Task: estimate the HSE06 result for the Ge<sub>Ga</sub>–Al<sub>Ga</sub> center in GaN.
Answer: total magnetization for charge state q = +1 0 μ_B